Computed values

HfZrRu2As2 (P-4m2); r²SCAN; volume of the unit cell (6 atoms) 111.7 Å³; volume per atom 18.62 Å³
SiGe3S4 (Cm); HSE06+D3(BJ); volume of the unit cell (16 atoms) 362.1 Å³
L12 LaPd3 (Pm-3m); LAK; volume of the unit cell 80.80 Å³; number of formula units Z 1; volume per atom 20.20 Å³
In3P3Se4S8 (C2); HSE06+D3; volume of the unit cell 871.6 Å³; number of atoms in the cell 36
anatase-type SnO2; rigid-ion Morse (force field); volume of the unit cell (12 atoms) 158.7 Å³; volume per atom 13.23 Å³
Mg2SnPbPAs3 (P1); PET-OMAD-S (machine-learned potential); volume of the unit cell (Z = 1) 220.2 Å³; volume per atom 27.53 Å³
GeSiO4 (P3_121); r²SCAN+rVV10; volume of the unit cell 228.2 Å³; number of formula units Z 3
PbGe13Si2 (P3m1); r²SCAN; volume of the unit cell (Z = 1) 375.2 Å³; volume per atom 23.45 Å³